Simulation summary

r2SCAN+D3(BJ) run on C7H7ClN2O (P-1, No. 2) finished: unit cell volume (Z = 2) = 352.7 Å³